monoclinic C13H9CdNO4 (C2/c) by r2SCAN+rVV10 → mass density 1.95 g cm⁻³
amorphous BAlSiCaON (17.3 at.% B, 11.5 at.% Al, 6.6 at.% Si, 5.8 at.% Ca, 52.4 at.% O and 6.5 at.% N) by r2SCAN+rVV10 (remark: a learned potential made the glass) → ρ 2.496 g cm⁻³, elastic modulus 71.678 GPa, avg. CN of cations 3.979, avg. bond length 1.784 Å, E_form -2.716 eV/atom
monoclinic BeGeSbP (Cc) by r2SCAN → mass density 4.62 g cm⁻³, energy above the lowest-energy combination of other phases 57 meV atom⁻¹, cohesive energy 3.53 eV/atom
rhombohedral PtS2 (R-3m) by r2SCAN+rVV10 (remark: elastically unstable) → mass density 6.47 g cm⁻³; vs measured: PtS2 (P-3m1): density 7.85 g/cm³ (300 K)
Ti2NiPt (P4mm) by r2SCAN → mass density 9.823 g cm⁻³, average nearest-neighbor distance ⟨dNN⟩ 2.549 Å, length of lattice vector a 3.209 Å, c-axis length 5.738 Å, mean bond length between the Pt site and its 9 nearest neighbours 2.689 Å
monoclinic Ga4SnO8 (P2/m) by r2SCAN+rVV10 → mass density 5.92 g cm⁻³, cohesive energy 4.98 eV/atom
monoclinic Mg5Se3S2 (C2/m) by r2SCAN+rVV10 → mass density 3.66 g cm⁻³, energy above the lowest-energy combination of other phases 11 meV atom⁻¹, cohesive energy 3.89 eV/atom
triclinic Na7Nb2O9 (P-1) by r2SCAN → mass density 3.71 g cm⁻³, cohesive energy 4.81 eV/atom
amorphous B56Zn21Si15K8 oxide by r2SCAN+rVV10 (remark: a learned potential made the glass) → ρ 2.710 g cm⁻³, elastic modulus 41.268 GPa, avg. CN of cations 3.856, avg. bond length 1.809 Å, E_form -2.424 eV/atom
tetragonal SrAg2Au (I4/mmm) by PBEsol → mass density 9.90 g cm⁻³, energy above the lowest-energy combination of other phases 177 meV atom⁻¹, DOS at the Fermi level 0.37 per eV per atom
orthorhombic PrCoCuB2 (F222) by PBEsol → mass density 7.724 g cm⁻³, average nearest-neighbor distance ⟨dNN⟩ 2.203 Å, Co–neighbour distance averaged over the 4 closest atoms 2.038 Å, Cu–neighbour distance averaged over the 4 closest atoms 2.038 Å
monoclinic InGaAl2O6 (C2/c) by r2SCAN → mass density 4.79 g cm⁻³, energy above the lowest-energy combination of other phases 104 meV atom⁻¹, cohesive energy 5.48 eV/atom